Calculations on Pt2Al [Pnma] with DFT-r2SCAN yield a cell volume per atom of 15 Å3/atom.